DFT results

C₈H₁₂O₆P₂ (P2₁/c, No. 14) by r2SCAN+rVV10 -> electrons per atom (filled shells, O 2p) 5.0, band centre from the valence band top (filled shells, O 2p) -4.01 eV
Ba₂LaTaO₆ (R3̄, No. 148), (0001) biaxial strain, ε = -1% by r2SCAN meta-GGA -> lowest optical phonon at the zone centre (negative if imaginary) -35.26 cm⁻¹, mean electronic relative permittivity 4.314, long-wavelength refractive index (mean over directions) 2.077, birefringence (extraordinary less ordinary index) -0.023
Si₀.₅₃Al₀.₄₇O₁.₂₄N₀.₃₅ glass by r2SCAN+rVV10 (remark: a learned potential made the glass; this method failed its lab check; its conductivities tend to be low) -> Allen-Feldman thermal conductivity (100 K) 0.492 W/(m K), Allen-Feldman thermal conductivity (150 K) 0.748 W/(m K), Allen-Feldman thermal conductivity (200 K) 0.937 W/(m K), Allen-Feldman thermal conductivity (250 K) 1.08 W/(m K), Allen-Feldman thermal conductivity (400 K) 1.32 W/(m K), Allen-Feldman thermal conductivity (500 K) 1.40 W/(m K)
C10H13NO5Rh (P-1) by r2SCAN+SOC -> valence spin splitting 0.00 meV, valence spin splitting coefficient α 0.00 eV Å, conduction spin splitting 0.00 meV, conduction spin splitting coefficient α 0.00 eV Å